crystal; space group; theory; remark; result
orthorhombic TaVW2; Pmmm; PET-MAD-S 1.6 (machine-learned potential); -; "unit cell volume 63.36 Å³; number of atoms in the cell 4"
hexagonal B3Ba7BrO13Si; P6_3mc; r²SCAN+rVV10; -; volume of the unit cell (Z = 2) 820.0 Å³
tetragonal Al8Ga4PdPtY2; I4/mmm; MACE-MPA-0 (machine-learned potential); -; "cell volume 592.1 Å³; number of atoms in the cell 32; volume per atom 18.50 Å³"
Ta3GeSn2; P3m1; DFT (r2SCAN); -; "cell volume V 137.0 Å³; number of formula units Z 1"
orthorhombic F3HOSi; C222_1; DFT (r2SCAN); -; unit cell volume (24 atoms) 211.7 Å³
tetragonal AsLiSiTi; P4/nmm; DFT (r2SCAN); -; "unit cell volume 119.9 Å³; number of formula units Z 2; volume per atom 14.99 Å³"
rhombohedral SSeZn2; R3m; Stillinger-Weber (force field); -; "conventional cell volume (hexagonal axes) 257.1 Å³; number of formula units Z 3"
trigonal Au5Cu; P-3m1; optPBE-vdW; -; conventional cell volume (Z = 1) 104.3 Å³
NiFe3O6; R3; DFT (PBEsol); doubtful; "cell volume V (hexagonal axes, Z = 3) 257.6 Å³; volume per atom 8.585 Å³"
tetragonal Ga3P2Sb; I-4m2; N12; -; "volume of the unit cell 269.4 Å³; number of atoms in the cell 12"
ZrCuAl; P-6m2; DFT (r2SCAN); -; "volume of the conventional unit cell 101.2 Å³; number of formula units Z 2; volume per atom 16.86 Å³"
orthorhombic AuBiBr4; Cmmm; PBE+D3(BJ); -; "unit cell volume 391.9 Å³; number of formula units Z 2"
orthorhombic Cs2O3Pb; Cmcm; HSEsol; -; "cell volume V 519.1 Å³; number of atoms in the cell 24"
trigonal Fe2Zn5; P3m1; DFT (r2SCAN); -; "volume of the conventional unit cell 1047 Å³; number of atoms in the cell 77"
zincblende Sn0.5Ge0.5; -; DFT (PBE); -; "unit cell volume 240.8 Å³; number of atoms in the cell 8"
triclinic BaPt6Si4; P1; DFT (r2SCAN); -; "unit cell volume 204.6 Å³; number of formula units Z 1"
rhombohedral ordered Ge0.5Si5.5C; R3m; DFT (r2SCAN); -; volume of the unit cell (hexagonal axes, 42 atoms) 732.8 Å³
tetragonal Ba4CdO5; I4/m; DFT (r2SCAN); -; "conventional cell volume 390.1 Å³; number of atoms in the cell 20"
Pt2S3Te; P1; rVV10; -; "volume of the conventional unit cell 126.0 Å³; number of formula units Z 1"
rhombohedral Ca2Cu3Si; R-3m; DFT (PBEsol); -; "volume of the unit cell (hexagonal axes) 298.0 Å³; number of atoms in the cell 18; volume per atom 16.56 Å³"
CoZn2Ta2O8; C2/c; PBE+U; -; "unit cell volume 605.3 Å³; number of atoms in the cell 52"
orthorhombic O8TaTlV2; Pnma; DFT (r2SCAN); -; "conventional cell volume 755.0 Å³; number of atoms in the cell 48"
trigonal Se2Te4Zr3; P-3m1; optB88-vdW; -; "unit cell volume 267.7 Å³; number of atoms in the cell 9; volume per atom 29.74 Å³"
orthorhombic CuTaV; Cmmm; DFT (PBEsol); -; "volume of the unit cell (12 atoms) 168.2 Å³; volume per atom 14.02 Å³"
orthorhombic SeTe2Zn3; Imm2; MS-B86bl; -; cell volume (Z = 2) 322.5 Å³
rhombohedral Ag7F31Zr6; R-3; DFT (r2SCAN); -; volume of the conventional unit cell (hexagonal axes, 132 atoms) 1646 Å³
monoclinic MgO8Sb2Sn; C2/m; DFT (PBEsol); -; "unit cell volume 324.9 Å³; number of formula units Z 2; volume per atom 13.54 Å³"
TeSe; P2; r²SCAN+D3(BJ); -; volume of the conventional unit cell (6 atoms) 186.0 Å³
Y3Pt5Al6; Immm; DFT (r2SCAN); -; "cell volume V 515.8 Å³; number of formula units Z 2"
orthorhombic CuSSmTe; Pbca; DFT (r2SCAN); -; "unit-cell volume 727.0 Å³; number of formula units Z 8"
trigonal ordered HfSe0.75S1.25; P3m1; rVV10; -; "cell volume V (12 atoms) 286.9 Å³; volume per atom 23.90 Å³"
orthorhombic HfSiTa; Pnma; r²SCAN+rVV10; -; "volume of the unit cell 208.8 Å³; number of atoms in the cell 12"